Simulation summary

Within DFT (r2SCAN), Cs2LiAgF6 (P-3m1) is found to have a μ_0M_s of 0.13 T.

In experiments on CoNi3 (Fm-3m), the saturation moment per atom is 0.9 μB (extrapolated to 0 K and infinite field, magnetic induction). Within DFT (r2SCAN), CoNi3 (Pmmm) is found to have a μ_0M_s of 1.10 T and a spin polarization P at the Fermi energy of -73 %.